Q: What does PET-OMat-S (machine-learned potential) give for PbS [P6₃/mmc]?
A: The energy relative to the rocksalt structure is 54.29 meV/atom.